{"formula": "In3AlAs4", "sg": "P-43m", "xc": "DFT (r2SCAN)", "dE_g/dT at 300 K [meV/K]": -0.32, "ΔEg(ZPR) [meV]": -55, "band gap renormalization at 300 K [meV]": -120, "change in band gap from 0 to 300 K [meV]": -65, "average high-frequency dielectric constant ε∞": 11.00}